Simulation summary

| Compound | Symmetry | System | Functional | Remark | Result |
|---|---|---|---|---|---|
| Sr3Fe2ZrO9 | P-3m1 | - | HSE06 | - | calculated band gap in one spin channel 2.54 eV |
| C7H6S5 | P-1, triclinic | - | r2SCAN+rVV10 | - | shear elastic modulus 6.0 GPa; Young's modulus 15.2 GPa; Poisson's ratio 0.28; crystallographic density Dx 1.75 g/cm3; inverse volume compressibility 11.2 GPa; universal anisotropy factor AU 2.7 |
| Ga2InZnBa(010) | Imm2, orthorhombic | 11.3 Å film | r2SCAN | - | mean distance to the closest neighbouring atom 2.834 Å; slab thickness between the outermost nuclei 9.486 Å; min. internuclear distance 2.608 Å |
| BiKSTe | R3m, rhombohedral | - | LDA | - | Voigt–Reuss–Hill shear modulus 20.93 GPa; Hill Young's modulus EH 52.73 GPa; elastic constant C11 70.82 GPa; elastic constant C12 21.08 GPa; elastic constant C13 23.64 GPa |
| Cu5Zn | C2/m | - | r2SCAN | - | average net Bader charge per Cu atom -0.04 e; average net Bader charge per Zn atom 0.20 e |
| C5H5Cs | Pnma, orthorhombic | electrons in the conduction band | r2SCAN + SOC | - | thermoelectric power (TEP) at 300 K with doping of 1e+18 per cubic centimetre -567 μV/K; thermoelectric power (TEP) at 300 K with doping of 1e+19 per cubic centimetre -370 μV/K; thermoelectric power (TEP) at 300 K with doping of 1e+20 per cubic centimetre -186 μV/K; thermoelectric power (TEP) at 300 K with doping of 1e+21 per cubic centimetre -63 μV/K |
| Na2Cu2P2O7F2 | C2/c, monoclinic | - | r2SCAN+U | - | θCW -3.0 K |
| ZnW2O4 | Fd-3m, cubic | -2.25% biaxial strain in the (111) plane | r2SCAN | without LO-TO splitting | top zone-centre optical mode 755 cm-1 |
| CrCo5 | P4/mmm | - | r2SCAN+rVV10 | doubtful: it includes the strain energy of another functional's geometry | E_f 0.10 eV/atom |
| Ni2In-type GaPtMn(10-11) | - | terminated by Mn over Ga and, on the other side, terminated by Ga over Pt | r2SCAN | - | mean surface energy γ 1.55 J/m2; half the trace of the mean surface stress tensor (tensile positive) 1.8 N/m |
| HgLiSBr | Pmma, orthorhombic | - | r2SCAN+rVV10 | - | average net Bader charge per Li atom 0.89 e; average net Bader charge per Hg atom 0.60 e; average net Bader charge per S atom -0.73 e; average net Bader charge per Br atom -0.76 e |
| CeCsF5(10-1) | P21/c, monoclinic | terminated by 3 F over 2 F, F, CsCeF3, Cs2Ce2F2, CsCeF3, F, 2 F and 2 F | r2SCAN | - | energy of occupied surface states above the valence band maximum 0.34 eV; lowest empty surface level below the bottom of the conduction band 0.28 eV; average surface stress (fxx + fyy)/2 (positive in tension) 0.2 N/m |
| TlLa3 | Pm-3m, cubic | - | r2SCAN | - | TC 107 K; mean-field transition temperature TMF 148 K; θCW 148 K; magnon band width 395 meV |
| NpAc3N4 | Pmn21, orthorhombic | - | r2SCAN | - | E_f -1.35 eV/atom |
| DySb3Se4S2 | P21/m, monoclinic | - | r2SCAN+rVV10 | 4f moments left out | net spin moment 0.00 μB/atom |
| InNi2Ho2 | Cmmm, orthorhombic | - | r2SCAN | - | In 5p orbital occupancy per atom 2.3; occupied In 5p band centre relative to EF -2.15 eV |
| SnRuPr | Pnma, orthorhombic | - | r2SCAN | - | total DOS at the Fermi energy calculated with SOC 0.59 per eV per atom |
| YTl3Cl6 | C2, monoclinic | - | HSE06 | - | calculated smallest direct gap 4.63 eV; calculated band gap including spin-orbit coupling 4.35 eV; calculated lowest direct bandgap including spin-orbit interaction 4.35 eV |
| NiCu2O3 | C2/m, monoclinic | - | UppASD on a fit to orders in HSE06 | - | Néel temperature TN adopted in atomistic spin dynamics (ASD) 643 K; highest magnon frequency at 300 K 52.1 THz; magnon linewidth at the top of the spin-wave spectrum (300 K) 4.2 THz |
| Sc2HfInC | P4/mmm | - | r2SCAN | - | average net Bader charge per Sc atom 1.52 e; average net Bader charge per Hf atom 1.34 e; average net Bader charge per In atom -1.99 e; average net Bader charge per C atom -2.39 e |
| UGaSrO5 | C2/c, monoclinic | - | r2SCAN+U | - | convex hull distance ΔE_hull 20 meV/atom; crystallographic density Dx 6.41 g/cm3 |
| BiCuNi | P4/nmm, tetragonal | - | r2SCAN | - | product of resistivity and electron mean free path along the least favourable axis 11.3 ×10⁻¹⁶ Ω m² |
| chalcopyrite CuBSe2 | - | - | Boltzmann equation in r2SCAN | - | relative coherence contribution to the lattice thermal conductivity at 300 K (BTE, r2SCAN) 2.65 %; κL,max/κL,min at 300 K (r2SCAN, BTE) 1.15; smallest eigenvalue of the κL tensor at 300 K (r2SCAN-BTE) 6.91 W/m·K; r2SCAN Boltzmann-equation mean phonon linewidth relative to frequency at 300 K 1.39 %; direction-averaged lattice contribution to the thermal conductivity at 300 K from Boltzmann transport theory at the r2SCAN level 7.24 W/m·K |
| ScAgSrTe3 | P21/m, monoclinic | - | r2SCAN + SOC | - | valence-band spin splitting 0.00 meV; valence-band spin-splitting constant 0.00 eV Å; spin splitting ΔCB 0.00 meV; spin-splitting coefficient αCB 0.00 eV Å |
| ilmenite-type BiNaO3 | - | at 600 K | r2SCAN | - | heat-carrier mean free path (median) 14 nm; median group velocity of heat-carrying phonons 2.4 km s⁻¹; median lifetime of the phonons responsible for heat conduction 6.2 ps |
| chalcostibite CuSbS2 | - | Ti(Cu) center, 12.5% Ti | r2SCAN | - | lattice parameter a 6.179 Å; lattice parameter b 3.809 Å; lattice parameter c 14.31 Å; mean dopant-site bond length (CN = 4) 2.427 Å; change in average atomic volume 0.224 % |
| Co7Fe9 | Pm-3m, cubic | - | r2SCAN | - | Fe 3d orbital occupancy per atom 6.7; occupied Fe 3d band centre relative to EF -3.23 eV; Co 3d orbital occupancy per atom 7.8; occupied Co 3d band centre relative to EF -2.86 eV |
| Bi2Eu3 | R-3c, rhombohedral | - | MACE-MPA-0 (machine-learned potential) | doubtful: it relaxed to a cell whose proportions differ from the given one's by over 8% | elastic constant C44 11.81 GPa; νH 0.410; isotropic aggregate VP 2.306 km s⁻¹; shear sound speed (polycrystalline) 0.900 km s⁻¹; Debye temperature (elastic) 85.79 K |
| spinel CdAl2O4 | Fd-3m | - | HSE06 | - | calculated Eg^dir 4.483 eV |
| VAl2CuN4 | I-42m, tetragonal | - | r2SCAN+rVV10 | - | shear elastic modulus 90 GPa; Young's modulus 235 GPa |
| AlScGe | Pnma, orthorhombic | - | r2SCAN | - | unsigned quadrupole coupling constant (QCC) of Al 4.21 MHz; highest Al NQR frequency 1.20 MHz; electric field gradient Vzz at Ge 7.31 ×10²¹ V/m²; electric field gradient asymmetry η at the germanium nucleus 0.25; unsigned quadrupole coupling constant (QCC) of Ge 34.6 MHz; highest Ge NQR frequency 5.74 MHz |
| PtPd6Mo | Amm2, orthorhombic | - | r2SCAN | - | electric field gradient Vzz at Mo -4.53 ×10²¹ V/m²; electric field gradient asymmetry η at the molybdenum nucleus 0.38; unsigned quadrupole coupling constant (QCC) of Mo 2.41 MHz; highest Mo NQR frequency 0.704 MHz |